Task: estimate the r2SCAN meta-GGA result for Zr8C4O3 [C2/m, #12].
Answer: formation energy per atom -1.7 eV/atom

Q: What does HSE06 + SOC give for the junction between In0.1875Al0.8125Sb and In0.75Al0.25As0.0625Sb0.9375 (substrate: InAs0.375Sb0.625(110))?
A: The E_c(In0.75Al0.25As0.0625Sb0.9375) - E_c(In0.1875Al0.8125Sb) is -0.477 eV, the E_v(In0.1875Al0.8125Sb) - E_v(In0.75Al0.25As0.0625Sb0.9375) is -0.190 eV, the calculated band gap of In0.1875Al0.8125Sb is 1.171 eV and the calculated band gap of In0.75Al0.25As0.0625Sb0.9375 is 0.505 eV.

Q: What does r2SCAN meta-GGA give for ZnPt3Ti2 [C2/m, #12]?
A: The V_zz(Zn) is 0.39 ×10²¹ V/m², the modulus of the zinc nuclear quadrupole coupling e²Qq/h is 1.16 MHz and the highest zero-field quadrupole resonance frequency of the Zn nuclei is 0.346 MHz.

Q: What does r2SCAN meta-GGA give for Ca2SrS3 [P-3m1, #164]?
A: The ∂E_g/∂p is -37.7 meV/GPa, the calculated V(dE_g/dV) is 2.18 eV, the calculated direct-gap volume deformation potential a_V is 1.69 eV and the bulk modulus −V(∂P/∂V) is 58.0 GPa.

Q: What does r2SCAN+rVV10 give for the NdSb (100) (Fm-3m)/BaHI (001) (P4/nmm) interface (remark: this method failed a lab check: work of separation)?
A: The interface separation energy is 0.60 J m-2.

Q: What does the study of a defect (r2SCAN+rVV10, along one configuration coordinate) give for substitutional nickel on the antimony site in Sb8Se9S3 [P-1, #2]?
A: The full width at half height of the defect luminescence band at 300 K is 0.36 eV and the HR factor of the defect is 19.7.

Q: What does r2SCAN+rVV10 with HSE06 band edges give for Fm-3m AgCl(100) on I41/amd TiO2(112)?
A: The E_v(AgCl) - E_v(TiO2) is 2.26 eV and the E_c(AgCl) - E_c(TiO2) is 1.02 eV.

Task: estimate the r2SCAN+rVV10 result for PtBa4 [P2/m, #10].
Answer: total spin magnetization with SOC 0.40 μB per formula unit

Task: estimate the DFT (PBEsol) result for In substituting for Zn in MgHfZn2 [Fm-3m] (1 in 16).
Answer: DOS within ~0.4 eV of E_F 0.383 states/eV per atom

Q: What does r2SCAN with HSE06 band edges give for Mg2Cu on GaN(0001) (remark: this method failed its lab check)?
A: The electron injection barrier is 1.04 eV and the hole injection barrier is 2.11 eV.

Q: What does r2SCAN meta-GGA give for Al4Cu3Ru [P4/mmm, #123]?
A: The formation energy per atom is -0.4 eV/atom.

Q: What does RS-DDH give for Sc2Ba2O5 [Pbam, #55] (pressure: 4 GPa)?
A: The calculated direct band gap is 4.921 eV and the median photon energy of the optical transitions is 10.59 eV.